Crystal  Symmetry  System  Method  Remark  Result
CaIrZn  Imma  -  r2SCAN  -  unscreened intraband plasma energy 3.76 eV; lowest unscreened intraband plasma energy over electric-field directions 3.28 eV; energy of the lowest plasmon mode 11.81 eV; localized surface plasmon resonance quality factor −ε$_1$/ε$_2$ at 633 nm 0.32; fraction of incident sunlight absorbed by an opaque specimen 40 %; VLT (10 nm film) 31 %
α-copper gallium oxide  -  O-site F (FO)  HSE06  -  (+/0) charge transition level above the VBM 2.38 eV; (+/0) charge transition level below the CBM 0.07 eV
Mn$_3$Pd$_5$  Cmmm, No. 65  at 600 K  r2SCAN  -  median mean free path Λ of thermal energy carriers 5.9 nm; median v$_g$ of heat-carrying phonons 2.4 km/s; median τ$_{ph}$ (heat carriers) 2.3 ps
Cu$_4$TiS$_4$  I-42m, No. 121  at 600 K  r2SCAN  -  phonon frequency below which 50% of the heat is carried 40 cm⁻¹; phonon frequency below which 90% of the heat is carried 70 cm⁻¹
MgIn2GeN4  I-42m  -  r2SCAN  -  average vibrational frequency of the magnesium atoms 314 cm⁻¹; average vibrational frequency of the indium atoms 164 cm⁻¹; average vibrational frequency of the germanium atoms 268 cm⁻¹; average vibrational frequency of the nitrogen atoms 543 cm⁻¹
WRu$_3$  Pmmn, No. 59  -  r2SCAN  -  theoretical electronic band gap 0.00 eV
Ca$_3$Pd$_7$Ag$_2$  C2/m, No. 12  neutral Ca vacancy (VCa) (16-fold site), 36-atom cell, from the pure elements  PET-OMat-S (machine-learned potential)  -  defect formation enthalpy ΔH$_f$ 3.02 eV
NaLi$_3$SiO$_4$  I4$_1$/a, No. 88  O self-interstitial ($\mathrm{O_{i}}$)  HSE06  -  (+/0) charge transition level above the VBM 0.83 eV; (+/0) charge transition level below the CBM 5.64 eV; (0/-) charge transition level above the VBM 3.26 eV; (0/-) charge transition level below the CBM 3.21 eV; (-/2-) charge transition level above the VBM 4.12 eV; (-/2-) charge transition level below the CBM 2.36 eV
Rb3Tl3SrBr8  R-3m  -  r2SCAN+rVV10  -  heat of formation -1.63 eV/atom
Zr2VC2N  I4/mmm  on the lattice of Zr2TaC2N  BEEF-vdW  -  magnetic moment 0.21 μB per atom
K$_3$TaSeTe$_3$  Cmc2$_1$, No. 36  Cm order with 39% unlike pairs  SevenNet-0 (machine-learned potential)  -  heat of formation -0.87 eV/atom
calcium hafnate (CaHfO$_3$)  P4mm, No. 99  -  r2SCAN  -  maximum Pockels coefficient r$_{max}$ 17.0 pm/V; maximum n³r 129 pm/V; maximum electro-optic figure of merit n³r/ε (ε along the field) 3.91 pm/V
MnTeS  P3m1, No. 156  -  HSE06  -  theoretical electronic band gap 0.00 eV
C$_{12}$H$_{18}$ClNO$_2$  P2$_1$, No. 4  -  r2SCAN + spin-orbit coupling  -  spin-splitting energy ΔE (VB) 1 meV; conduction band spin-splitting energy 0.00 meV
YCuAs$_2$(102)  P4/nmm, No. 129  top layer CuAs, then Y  r2SCAN  -  isotropic surface stress f (tensile positive) 0.0 N/m
BaRu$_2$AsP  I4mm, No. 107  -  PET-OMAD-S (machine-learned potential)  -  bulk modulus B$_0$ 84 GPa
Hf$_2$ZrTi$_3$Al$_6$  C2/m, No. 12  -  PBEsol  -  electronic density of states near the Fermi level (within about 0.4 eV) 0.812 states/eV per atom; polycrystalline shear modulus in the Voigt-Reuss-Hill approximation 65.97 GPa; VRH Young's modulus 166.6 GPa; highest Γ-point phonon frequency of the simulation cell 317.6 cm⁻¹; E$_{mix}$ (ref. HfTiAl$_2$ and ZrTiAl$_2$, both P4/mmm) 0.126 meV/atom; isotropic Poisson ratio (VRH) 0.262
UCuSb$_2$  P2$_1$/m, No. 11  -  r2SCAN  -  density of states at the Fermi level 0.42 per eV per atom
BaCaBiTaO$_6$  Cm, No. 8  on the lattice of BaSrBiTaO6  PBEsol  without LO-TO splitting  ω$_{max}$(Γ) 728 cm⁻¹
Co4GaGe3  R3  -  r2SCAN+DMFT at 600 K with a fixed double counting, paramagnetic, with an assumed rate for phonons  with mostly assumed scattering  paramagnetic DMFT Seebeck coefficient at 600 K 4 μV/K
K$_3$Sb$_7$O$_9$S$_3$  P6$_3$, No. 173  -  r2SCAN's bands fitted to HSE06's (with spin-orbit coupling)  -  SOC-included HSE06 gap of the input bands 2.49 eV
ScRh$_3$O$_6$  Cmmm, No. 65  -  r2SCAN  -  V$_{zz}$ at the Sc nucleus 7.45 ×10²¹ V/m²; asymmetry parameter of the electric field gradient at Sc 0.11; abs(C$_Q$) for Sc 39.6 MHz; position of the highest-frequency peak in the scandium NQR spectrum 8.48 MHz
Ba$_2$MgAu  P4/mmm, No. 123  -  r2SCAN+SOC  -  heat of formation -0.39 eV/atom
BaIn$_2$Te$_4$  Cccm, No. 66  -  r2SCAN+rVV10 and r2SCAN  -  Froehlich coupling parameter of the electron polaron 0.668; electron polaron binding energy E$_p$ 12 meV; polaron-renormalized electron effective mass 0.31 m_0; ⟨ħω_LO⟩ 18 meV